Simulation summary

According to DFT-PBE, rhombohedral MgHfO₃ (space group R3c, no. 161) has a unit cell volume (hexagonal axes) of 353.0 Å³ and a number of atoms in the cell of 30.
At the DFT-PBEsol level, tetragonal LaRhGe₃ (space group I4mm, no. 107) shows a unit cell volume of 193.9 Å³, a number of formula units Z of 2 and a volume per atom of 19.39 Å³.
According to DFT-r2SCAN, orthorhombic LiPtIn (space group Fdd2, no. 43) has a cell volume (24 atoms) of 386.6 Å³.
According to DFT-r2SCAN, monoclinic IrSiO₄ (space group P2₁, no. 4) has a unit cell volume (72 atoms) of 789.8 Å³.
At the PET-MAD-S 1.6 (machine-learned potential) level, Pt2AgB (space group R3m) shows a unit cell volume (hexagonal axes) of 173.9 Å³, a number of atoms in the cell of 12 and a volume per atom of 14.49 Å³.
At the DFT-r2SCAN level, monoclinic Li₄MgCdCo₂N₄ (space group Pm, no. 6) (remark: not the ground state) shows a unit cell volume of 123.7 Å³, a number of formula units Z of 1 and a volume per atom of 10.31 Å³.
According to r²SCAN+U+rVV10, trigonal TlNiInI₆ (space group P312, no. 149) has a cell volume of 347.4 Å³ and a number of formula units Z of 1.
At the PBE+D4 level, trigonal CdZnO₂ (space group P3m1, no. 156) shows a volume of the unit cell of 57.25 Å³ and a number of formula units Z of 1.
At the DFT-r2SCAN level, trigonal CdHgZn₂S₄ (space group P3m1, no. 156) shows a volume of the conventional unit cell of 180.0 Å³, a number of formula units Z of 1 and a volume per atom of 22.49 Å³.
At the DFT (LDA) level, rhombohedral PtAgCu₃ (space group R3m, no. 160) shows a unit cell volume (hexagonal axes) of 194.8 Å³ and a number of formula units Z of 3.
At the DFT-PBEsol level, hexagonal Zr₆FeGa₂ (space group P6̄2m, no. 189) shows a unit-cell volume of 172.0 Å³ and a number of formula units Z of 1.
At the DFT-r2SCAN level, tetragonal Ba₂Li₃Se₂Te₂ (space group I4/mmm, no. 139) shows a cell volume V of 506.9 Å³, a number of atoms in the cell of 18 and a volume per atom of 28.16 Å³.